Computed values

optB88-vdW predicts that Al2S2Se [I4_1md, tetragonal] has a unit-cell volume (20 atoms) of 485.9 Å³ and a volume per atom of 24.30 Å³.
MACE-MPA-0 (machine-learned potential) predicts that Ga4P3N [Pm-3m, cubic] has a unit-cell volume (Z = 1) of 120.3 Å³.
PBEsol predicts that AgGaO2 [P3m1] has a unit-cell volume of 52.70 Å³ and a number of atoms in the cell of 4.
revPBE gives B2 RuTi [Pm-3m] a unit-cell volume of 29.63 Å³ and a number of formula units Z of 1.
SCAN predicts that Bi2InAg [P-6m2, hexagonal] has a unit-cell volume of 226.3 Å³, a number of formula units Z of 2 and a volume per atom of 28.29 Å³.
r²SCAN gives Ga2Ti2N [Cm, monoclinic] a unit-cell volume (150 atoms) of 2022 Å³.
PET-MAD-S 1.6+D3(BJ) (machine-learned potential) predicts that RhCuRb2F6 [Fm-3m, cubic] has a unit-cell volume (40 atoms) of 567.6 Å³ and a volume per atom of 14.19 Å³.
PBEsol predicts that AcPtSi3 [I4mm] has a unit-cell volume of 187.8 Å³, a number of atoms in the cell of 10 and a volume per atom of 18.78 Å³.
PBE gives Ga3YN4 [Pm, monoclinic] a unit-cell volume of 106.4 Å³ and a number of atoms in the cell of 8.
PET-OMAD-S (machine-learned potential) predicts that Zn3Cd2S4Se [R3m, rhombohedral] has a unit-cell volume (hexagonal axes) of 659.6 Å³ and a number of formula units Z of 3.
PET-OMat-S (machine-learned potential) gives Au5Ga [R32] a unit-cell volume (hexagonal axes) of 320.3 Å³ and a number of atoms in the cell of 18.
PBEsol gives antifluorite Rh2As a unit-cell volume (Z = 4) of 184.0 Å³.